First-principles data

Formula, Symmetry, Method, Result
Zr₃Sc, #187, PBEsol, Debye temperature Θ_D from the average sound velocity 314.1 K
TaI₂Br₂, #71, r2SCAN+rVV10, "a-axis hole mass m_h,a 3.4 m_0; hole effective mass along [001] 16 m_0; hole effective mass along b 42 m_0"